At the r²SCAN level, MgMnSb [Pnma] shows a mean atoms-in-molecules (AIM) basin volume for Mg of 7.2 Å^3, a mean atoms-in-molecules (AIM) basin volume for Mn of 17.0 Å^3 and a mean atoms-in-molecules (AIM) basin volume for Sb of 38.8 Å^3.

According to PBEsol, Pt4SSe9Ti [P3m1] (at the lattice parameters of Hf4TiSSe9) has a calculated minimum vertical band gap of 0.338 eV.

At the r²SCAN+rVV10 shifted to the HSE06 gap level, the sodium gallium hafnium bromide NaGaHfBr6 [P-31c] shows an optical absorption edge at 1 μm⁻¹ (direct transitions only) of 3.25 eV, a calculated E_onset − E_g of 0.39 eV, an optical absorption edge at 10 μm⁻¹ (direct transitions only) of 3.49 eV, an absorption coefficient at 589 nm from direct transitions of 0.00 per μm and a η_max of an ideal 0.5 μm thick solar cell (direct transitions only) of 2.3 %.

According to HSE06, GaNi2O7Sr2Y [Ima2] has a magnitude of the largest Ni magnetic moment within atomic spheres of 1.63 μ_B.

At the r²SCAN+U shifted to the HSE06 gap level, O10P2SrV2 [Fdd2] shows a static refractive index n(0) of 1.88, an ε_∞ of 3.54, an index of refraction at 589 nm of 1.92, a Δn (long-wavelength limit) of 0.158, an optical birefringence at 589 nm of 0.175 and an Abbe's number of 30.

At the r²SCAN level, the Mo-Pt compound MoPt2 [I4/mmm] shows an imaginary dielectric function ε_2 (interband only) at 3 eV of 22 and an imaginary dielectric function ε_2 (interband only) at 5 eV of 9.6.

At the r²SCAN+rVV10 with HSE06 band edges level, a bilayer with WTeS on top of WS2 shows a conduction band offset E_c(WTeS) − E_c(WS2) of -0.569 eV.

According to r²SCAN, trigonal FOY has a maximum polar LO phonon wavenumber of 601 cm-1.

According to r²SCAN+rVV10, La3Co2TlSn6 [Cmmm] has a bulk modulus B of 75 GPa.

At the PBEsol level, the hafnium titanium zinc nitride HfTiZnN [P2/c] (superlattice with 2/2 periodicity) shows an E_f of -1.12 eV per atom.

At the r²SCAN with HSE06 band edges level, Pt7Cu/InP(110) (remark: this method failed its lab check) shows a Schottky barrier to the conduction band of 0.21 eV and a Schottky barrier to the valence band of 1.13 eV.

According to r²SCAN, the calcium cobalt phosphide Ca2Co7P4 [Pmn21] has a partial DOS of Ca 3d states at E_F per eV and Ca atom of 0.21, a partial DOS of Co 3d states at E_F per eV and Co atom of 0.70 and a partial DOS of P 3p states at E_F per eV and P atom of 0.18.

At the MACE-MPA-0+D3(BJ) (machine-learned potential) level, the silver gallium aluminum selenide AgGa4AlSe8 [P-42m] shows a G_VRH of 18.72 GPa, a Young's modulus (Voigt–Reuss–Hill average) of 48.72 GPa, a stiffness matrix element C11 of 60.21 GPa, a stiffness matrix element C12 of 39.55 GPa, a stiffness matrix element C13 of 30.58 GPa and a stiffness matrix element C33 of 50.17 GPa.

At the HSE06 level, YAg2Ga2 [I4/mmm] shows a lowest zone-center optical phonon frequency (negative if imaginary) of 71.45 cm-1.

At the r²SCAN+SOC level, electrons in InAl3(BO3)4 [R32] shows a largest ratio of power factor to scattering time at 300 K of 3.1 ×10¹⁰ W/(m K² s), a largest ratio of power factor to scattering time at 600 K of 8.2 ×10¹⁰ W/(m K² s) and a largest ratio of power factor to scattering time at 900 K of 14 ×10¹⁰ W/(m K² s).

According to r²SCAN, the W-Cr compound WCr5 [Cmmm] has an average interband ε₂ between 800 and 2500 nm of 16.

According to r²SCAN, the Hf-Cu-Al compound HfCuAl [Imma] has a partial DOS of Hf 5d states at E_F per eV and Hf atom of 0.96, a partial DOS of Cu 3d states at E_F per eV and Cu atom of 0.15 and a partial DOS of Al 3p states at E_F per eV and Al atom of 0.29.

At the r²SCAN+rVV10 level, the barium iron sulfide Ba2FeS3 [Pnma] shows an elastic tensor component C44 of 26.3 GPa, an elastic tensor component C55 of 31.8 GPa and an elastic tensor component C66 of 26.9 GPa.

According to PBEsol, the potassium lanthanum bismuth selenide K2LaBiSe4 [P2/m] has a Debye temperature from elastic wave velocities of 211.1 K.

According to HSE06, a C-for-As substitution (C_{As}) in magnesium beryllium tin arsenide MgBeSn2As4 [I-4] has a (0/1−) CTL above the VBM of 0.04 eV and a (0/1−) CTL below the CBM of 1.23 eV.

At the HSE06 level, the lithium actinium magnesium selenide LiAcMgSe3 [P21/m] shows a calculated band gap of 2.43 eV.

According to r²SCAN, ZnH4C4O4 [C2] (remark: signs depend on the cell's orientation) has an electro-optical coefficient r52 of -0.21 pm/V and an electro-optical coefficient r61 of -0.10 pm/V.

According to r²SCAN-L, the manganese gallium germanide MnGaGe [P4/nmm] (magnetic ordering: ferromagnetic) has a net spin moment of 0.77 μ_B/atom. When MnGaGe (Cu2Sb type, P4/nmm) is measured, the saturation moment per atom is 0.553 μB.

According to GW (G₀W₀@r²SCAN), GeSc2Te4 [C2/m] has a calculated band gap of 0.99 eV.

At the r²SCAN+rVV10 level, C14H15N5O [P-1] shows an E_f of -0.05 eV per atom.

At the PET-OMat-S (machine-learned potential) level, CSi3 [C2/m] ((001) plane strained biaxially by -0.75%) shows a lowest zone-center optical phonon frequency (negative if imaginary) of 80.38 cm-1.

At the r²SCAN+rVV10 level, a (001) slab of barium copper germanide Ba3Cu2Ge2 [Immm] shows a work function of 2.04 eV.

According to r²SCAN, the Ti-Ta-Pt compound Ti2Ta2Pt [I4/mmm] has an unscreened plasma frequency of 5.07 eV, a root mean square (RMS) electron velocity on the Fermi surface of 4.54 ×10⁵ m/s, a resistivity–mean free path product (ρλ) of 9.05 ×10⁻¹⁶ Ω m², a smallest intraband plasma frequency of 3.42 eV, a largest intraband plasma frequency of 5.72 eV and a resistivity–mean free path product along the best axis of 7.18 ×10⁻¹⁶ Ω m².

According to r²SCAN, a (010) slab of strontium aluminum germanide Sr3Al2Ge2 [Immm] (d_slab = 4.8 Å) has a DOS near E_F (about ±0.2 eV) of 0.906 states/eV per atom.

At the r²SCAN level, ZrO2 [Pnma] shows a hydrostatic pressure coefficient of the energy gap of 10.7 meV/GPa, a calculated ∂E_g/∂(ln V) of -1.71 eV, a calculated volume deformation potential of the minimum direct band gap of -1.71 eV and a B of 159 GPa. Experimentally, it has a bulk modulus of 332 GPa (cotunnite).

At the LDA level, a N-for-C substitution (N_{C}) (site 3 of 8) in C8Si5Ta3 [P3m1] (dopant: N, 12.5%) shows a DOS near E_F (about ±0.4 eV) of 0.330 states/eV per atom.

At the r²SCAN level, the vanadium sulfide V9S8 [P1] shows an energy offset ΔE to the next same-spin valence band of 0.05 eV.